Computed values

## rhombohedral CsGeCl3 (R3m)
r2SCAN+rVV10 results
vibrational Helmholtz free energy at 50 K: 19 meV per atom
vibrational Helmholtz free energy at 100 K: 10 meV per atom
vibrational Helmholtz free energy at 200 K: -21 meV per atom
vibrational Helmholtz free energy at 298 K: -64 meV per atom
vibrational Helmholtz free energy at 600 K: -240 meV per atom
vibrational Helmholtz free energy at 1000 K: -533 meV per atom

## V₂SiO₄ (311) (Fd3̄m)
r2SCAN+U results
surface formation energy: 1.91 J/m^2

## protactinium (Pa) (I4/mmm)
r²SCAN results
imaginary part of the interband dielectric function at 0.5 eV: 95
imaginary part of the interband dielectric function at 0.75 eV: 65
imaginary part of the interband dielectric function at 1 eV: 76
imaginary part of the interband dielectric function at 1.25 eV: 61
imaginary part of the interband dielectric function at 1.5 eV: 47
imaginary part of the interband dielectric function at 2 eV: 27

## spinel Sn3N4 (Fd-3m)
r²SCAN results
elastic constant C11: 282 GPa
elastic constant C12: 140 GPa
elastic constant C44: 141 GPa

## NbWMn4 (F-43m)
r²SCAN results
Fermi-level DOS including spin-orbit effects: 1.17 per eV per atom
cohesive energy per atom with spin-orbit coupling (SOC): 4.40 eV per atom

## Pt3Ga (Pm-3m), on the lattice of Pt3Pb
HSE06 results
lowest optical-branch frequency at the BZ center (negative for an imaginary mode): 37.83 1/cm

## lithium sulfide (Li₂S) (Fm3̄m)
BSE on r2SCAN results
linear dichroism in S K-edge XAS: 0.00 Mb
BSE depth of the lowest-energy S K-edge XAS peak below the CBM: -0.9 eV

## lanthanum vanadate (LaVO₄) (P2₁/c), Cr_{V} defect
r2SCAN with HSE06 band edges results
zero-phonon line (ZPL) for hole capture at q = 0: 2.85 eV
relaxation energy for hole capture in charge state 0: 1.06 eV
mean phonon energy ħω for hole capture at q = 0: 77 meV
lower bound to the Huang-Rhys S factor for hole capture at a centre in charge state 0: 13.7
emission maximum assuming radiative hole capture by a center of charge 0: 1.79 eV

## titanium manganese cadmium carbide Ti₂MnCdC (P4/mmm)
r²SCAN results
remark: doubtful: a missing or small moment may come from starting with too little spin, or none
density: 6.669 g/cm3
⟨d_NN⟩: 2.170 Å
a-axis lattice constant: 4.291 Å
c: 3.720 Å
average distance from the Ti site to its 2 nearest neighbors: 2.146 Å

## L12 InPt₃ (Pm3̄m)
MACE-MPA-0 (machine-learned potential) results
lowest optical-branch frequency at the BZ center (negative for an imaginary mode): 87.94 1/cm

## intermetallic SrAgZnGa (R3m)
PBEsol results
elastic stiffness c13: 21.38 GPa
elastic stiffness c33: 69.70 GPa
elastic stiffness c44: 13.51 GPa
direction-averaged ω_p: 5.017 eV
intraband plasma frequency ω_p (E ∥ ab): 5.749 eV
⟨ρλ⟩ (orientational average): 14.84 10⁻¹⁶ Ω m²

## calcium platinum zinc silicide Ca₂Pt₄ZnSi₃ (P4̄m2), neutral Va_{Pt} defect (site 2 of 3), periodic cell with 40 atoms
r²SCAN results
average DOS within approximately ±0.4 eV of the Fermi level: 0.456 states/eV per atom

## HgAgSI (Pmma)
r2SCAN+rVV10 results
upper limit of the phonon spectrum: 344 1/cm
highest LO phonon frequency at Γ: 344 1/cm
average phonon frequency ⟨ω⟩: 117 1/cm
Debye temperature from the mean phonon frequency: 224 K
width of the widest forbidden frequency range between phonon bands: 97 1/cm
energy of zero-point lattice vibrations: 21.7 meV per atom

## aluminum arsenate (AlAsO₄) (I4̄), electrons
HSE06 + SOC results
S at carrier concentration 1e+18 cm⁻³ and T = 300 K: -413 μV/K
S at carrier concentration 1e+19 cm⁻³ and T = 300 K: -222 μV/K
S at carrier concentration 1e+20 cm⁻³ and T = 300 K: -73 μV/K

## lanthanum zirconium rhodium arsenide La₂ZrRh₄As₃ (P4̄m2)
r²SCAN results
reflectivity at 450 nm: 47 %
reflectivity at 550 nm: 45 %
reflectivity at 633 nm: 48 %
reflectivity at 650 nm: 48 %

## hafnium gallium antimonide Hf₄GaSb (P4/mcc)
r²SCAN results
closest Ga–Ga contact distance: 2.76 Å
closest Sb–Sb contact distance: 2.76 Å
closest Hf–Ga contact distance: 2.82 Å

## AgCdHgAlTe4 (I-4)
r²SCAN results
compression modulus: 43 GPa

## P-3m1 MgO2H2(0001) on I-42d AgGaTe2(103)
r2SCAN+rVV10 results
work of interfacial separation: 0.18 J/m^2
minimum atom–atom distance between film and substrate: 2.63 Å
dipole-induced potential shift at the interface: -0.29 eV

## intermetallic Sc₂Mn₃Ni (C2/m)
r²SCAN results
(ρλ)_max (worst transport axis): 27.3 ×10⁻¹⁶ Ω m²

## double perovskite ReLa₂LiO₆
HSE06 results
theoretical minimum direct energy gap: 1.65 eV

## ScWN3 (P21/m)
r²SCAN results
specific heat at constant volume at 298 K: 0.329 J/g·K

## calcium copper silver nitride Ca₄CuAgN₂ (Amm2)
r²SCAN results
average interband ε₂ between 800 and 2500 nm: 8.0

## intermetallic SrPtBi (P6̄m2)
r2SCAN+rVV10 results
ω_p: 4.33 eV
RMS Fermi velocity: 6.75 ×10⁵ m/s
ρ_0λ product: 18.6 ×10⁻¹⁶ Ω m²
ħω_p,min: 4.15 eV
largest intraband plasma frequency: 4.41 eV
product of resistivity and electron mean free path along the most favourable axis: 17.0 ×10⁻¹⁶ Ω m²

## Sc₃BBi (Cmmm)
r²SCAN results
Sc 3d electron count per atom (filled states): 1.8
band center ε_3d − E_F of occupied Sc states: -1.90 eV
B 2p electron count per atom (filled states): 2.8
band center ε_2p − E_F of occupied B states: -1.82 eV
Bi 6s electron count per atom (filled states): 1.7
band center ε_6s − E_F of occupied Bi states: -11.47 eV